{"compound": "La6Ru2Sn", "space_group": "C2/m", "method": "DFT-r2SCAN", "volume-normalised absorption cross-section of a small spherical particle in water over 400–700 nm [μm²/μm³]": 14, "volume-normalised absorption cross-section of a small spherical particle in water over 700–1350 nm [μm²/μm³]": 4.8}